{"compound": "tetragonal LaRuBN", "space_group": "P4/nmm, tetragonal", "method": "r2SCAN meta-GGA", "energy above the ground-state hull [meV/atom]": 15, "cohesive energy of the solid [eV/atom]": 6.33, "N(EF) [per eV per atom]": 0.43, "band value of the electronic specific heat coefficient [mJ/(mol K²)]": 4.04, "calculated density [g/cm³]": 7.84}
{"compound": "tetragonal ordered Li3Mg0.2Cd0.8", "space_group": "P4/mmm, tetragonal", "method": "r2SCAN meta-GGA", "energy above the ground-state hull [meV/atom]": 15, "cohesive energy of the solid [eV/atom]": 1.61, "N(EF) [per eV per atom]": 0.33, "band value of the electronic specific heat coefficient [mJ/(mol K²)]": 3.08, "calculated density [g/cm³]": 2.54}
{"compound": "hexagonal ZrNiAl", "space_group": "P-62c, hexagonal", "method": "r2SCAN meta-GGA", "energy above the ground-state hull [meV/atom]": 0.0, "cohesive energy of the solid [eV/atom]": 5.32, "N(EF) [per eV per atom]": 0.38, "band value of the electronic specific heat coefficient [mJ/(mol K²)]": 2.67, "calculated density [g/cm³]": 6.18}
{"compound": "rhombohedral LaCo2Ga", "space_group": "R-3m, rhombohedral", "method": "r2SCAN meta-GGA", "energy above the ground-state hull [meV/atom]": 99, "cohesive energy of the solid [eV/atom]": 4.30, "N(EF) [per eV per atom]": 0.46, "band value of the electronic specific heat coefficient [mJ/(mol K²)]": 4.36, "calculated density [g/cm³]": 6.92}
{"compound": "tetragonal Zr4FeAu", "space_group": "P4/mcc, tetragonal", "method": "r2SCAN meta-GGA", "energy above the ground-state hull [meV/atom]": 94, "cohesive energy of the solid [eV/atom]": 5.35, "N(EF) [per eV per atom]": 0.65, "band value of the electronic specific heat coefficient [mJ/(mol K²)]": 9.24, "calculated density [g/cm³]": 8.46, "formation energy with SOC [eV/atom]": -0.224}
{"compound": "YScNi2", "space_group": "Amm2", "method": "r2SCAN meta-GGA", "energy above the ground-state hull [meV/atom]": 38, "cohesive energy of the solid [eV/atom]": 4.75, "N(EF) [per eV per atom]": 0.74, "band value of the electronic specific heat coefficient [mJ/(mol K²)]": 7.00, "calculated density [g/cm³]": 5.72}
{"compound": "monoclinic CaC", "space_group": "C2/m, monoclinic", "method": "r2SCAN+rVV10", "energy above the ground-state hull [meV/atom]": 130, "cohesive energy of the solid [eV/atom]": 5.08, "N(EF) [per eV per atom]": 0.49, "band value of the electronic specific heat coefficient [mJ/(mol K²)]": 2.30, "calculated density [g/cm³]": 1.95}
{"compound": "orthorhombic Mg4AuSn", "space_group": "Pnma, orthorhombic", "method": "r2SCAN meta-GGA", "energy above the ground-state hull [meV/atom]": 42, "cohesive energy of the solid [eV/atom]": 2.60, "N(EF) [per eV per atom]": 0.34, "band value of the electronic specific heat coefficient [mJ/(mol K²)]": 4.80, "calculated density [g/cm³]": 5.39, "formation energy with SOC [eV/atom]": -0.356}
{"compound": "orthorhombic Y2CuZn3", "space_group": "Pmm2, orthorhombic", "method": "r2SCAN meta-GGA", "energy above the ground-state hull [meV/atom]": 19, "cohesive energy of the solid [eV/atom]": 3.14, "N(EF) [per eV per atom]": 0.72, "band value of the electronic specific heat coefficient [mJ/(mol K²)]": 10.14, "calculated density [g/cm³]": 6.20}
{"compound": "tetragonal La2Sc2Ga2O", "space_group": "I4/mmm, tetragonal", "method": "r2SCAN meta-GGA", "energy above the ground-state hull [meV/atom]": 0.0, "cohesive energy of the solid [eV/atom]": 4.93, "N(EF) [per eV per atom]": 0.33, "band value of the electronic specific heat coefficient [mJ/(mol K²)]": 5.46, "calculated density [g/cm³]": 5.51}
{"compound": "cubic Ti3V3N", "space_group": "Fd-3m, cubic", "method": "r2SCAN meta-GGA", "energy above the ground-state hull [meV/atom]": 83, "cohesive energy of the solid [eV/atom]": 5.24, "N(EF) [per eV per atom]": 1.10, "band value of the electronic specific heat coefficient [mJ/(mol K²)]": 18.13, "calculated density [g/cm³]": 5.52}
{"compound": "cubic NiCu3", "space_group": "Pm-3m, cubic", "method": "r2SCAN meta-GGA", "energy above the ground-state hull [meV/atom]": 32, "cohesive energy of the solid [eV/atom]": 4.05, "N(EF) [per eV per atom]": 0.47, "band value of the electronic specific heat coefficient [mJ/(mol K²)]": 4.48, "calculated density [g/cm³]": 9.30}
{"compound": "RbKGa2Pb2", "space_group": "P4mm", "method": "r2SCAN meta-GGA", "energy above the ground-state hull [meV/atom]": 80, "cohesive energy of the solid [eV/atom]": 2.36, "N(EF) [per eV per atom]": 0.22, "band value of the electronic specific heat coefficient [mJ/(mol K²)]": 3.06, "calculated density [g/cm³]": 5.69, "formation energy with SOC [eV/atom]": -0.230}
{"compound": "cubic ordered Zr0.5Ti0.5Al2", "space_group": "F-43m, cubic", "method": "r2SCAN meta-GGA", "energy above the ground-state hull [meV/atom]": 51, "cohesive energy of the solid [eV/atom]": 4.61, "N(EF) [per eV per atom]": 0.20, "band value of the electronic specific heat coefficient [mJ/(mol K²)]": 1.41, "calculated density [g/cm³]": 4.08}
{"compound": "VRu2Ir", "space_group": "Ama2", "method": "r2SCAN meta-GGA", "energy above the ground-state hull [meV/atom]": 26, "cohesive energy of the solid [eV/atom]": 6.39, "N(EF) [per eV per atom]": 0.93, "band value of the electronic specific heat coefficient [mJ/(mol K²)]": 8.76, "calculated density [g/cm³]": 13.63, "formation energy with SOC [eV/atom]": -0.292}
{"compound": "hexagonal Mg14SiSb", "space_group": "P-6m2, hexagonal", "method": "r2SCAN meta-GGA", "energy above the ground-state hull [meV/atom]": 112, "cohesive energy of the solid [eV/atom]": 1.95, "N(EF) [per eV per atom]": 0.37, "band value of the electronic specific heat coefficient [mJ/(mol K²)]": 13.9, "calculated density [g/cm³]": 2.34, "formation energy with SOC [eV/atom]": -0.007}
{"compound": "hexagonal TiMn6Ge6", "space_group": "P6/mmm, hexagonal", "method": "r2SCAN meta-GGA", "energy above the ground-state hull [meV/atom]": 31, "cohesive energy of the solid [eV/atom]": 3.86, "N(EF) [per eV per atom]": 0.30, "band value of the electronic specific heat coefficient [mJ/(mol K²)]": 9.4, "calculated density [g/cm³]": 7.47}
{"compound": "rhombohedral MnZr2TiS6", "space_group": "R3, rhombohedral", "method": "r2SCAN meta-GGA", "energy above the ground-state hull [meV/atom]": 77, "cohesive energy of the solid [eV/atom]": 5.27, "N(EF) [per eV per atom]": 0.19, "band value of the electronic specific heat coefficient [mJ/(mol K²)]": 4.5, "calculated density [g/cm³]": 3.91}
{"compound": "tetragonal YPt4Zn8", "space_group": "I4/mmm, tetragonal", "method": "r2SCAN meta-GGA", "energy above the ground-state hull [meV/atom]": 52, "cohesive energy of the solid [eV/atom]": 3.54, "N(EF) [per eV per atom]": 0.37, "band value of the electronic specific heat coefficient [mJ/(mol K²)]": 11.3, "calculated density [g/cm³]": 11.27, "formation energy with SOC [eV/atom]": -0.557}
{"compound": "Li2InSn", "space_group": "Pmmn", "method": "r2SCAN meta-GGA", "energy above the ground-state hull [meV/atom]": 9, "cohesive energy of the solid [eV/atom]": 2.56, "N(EF) [per eV per atom]": 0.22, "band value of the electronic specific heat coefficient [mJ/(mol K²)]": 2.04, "calculated density [g/cm³]": 5.15, "formation energy with SOC [eV/atom]": -0.358}
{"compound": "V2RhPt", "space_group": "Cmmm", "method": "r2SCAN meta-GGA", "energy above the ground-state hull [meV/atom]": 33, "cohesive energy of the solid [eV/atom]": 5.64, "N(EF) [per eV per atom]": 0.82, "band value of the electronic specific heat coefficient [mJ/(mol K²)]": 7.76, "calculated density [g/cm³]": 12, "formation energy with SOC [eV/atom]": -0.527}
{"compound": "orthorhombic MgSb2", "space_group": "Immm, orthorhombic", "method": "r2SCAN+rVV10", "energy above the ground-state hull [meV/atom]": 140, "cohesive energy of the solid [eV/atom]": 2.60, "N(EF) [per eV per atom]": 0.37, "band value of the electronic specific heat coefficient [mJ/(mol K²)]": 2.61, "calculated density [g/cm³]": 5.73, "formation energy with SOC [eV/atom]": -0.134}
{"compound": "orthorhombic Cu3GeO4", "space_group": "Pmn2_1, orthorhombic", "method": "r2SCAN meta-GGA", "energy above the ground-state hull [meV/atom]": 117, "cohesive energy of the solid [eV/atom]": 4.32, "N(EF) [per eV per atom]": 0.44, "band value of the electronic specific heat coefficient [mJ/(mol K²)]": 8.24, "calculated density [g/cm³]": 5.90}
{"compound": "YScIrAg", "space_group": "F-43m", "method": "r2SCAN meta-GGA", "energy above the ground-state hull [meV/atom]": 92, "cohesive energy of the solid [eV/atom]": 5.17, "N(EF) [per eV per atom]": 0.56, "band value of the electronic specific heat coefficient [mJ/(mol K²)]": 5.32, "calculated density [g/cm³]": 9.11, "formation energy with SOC [eV/atom]": -0.624}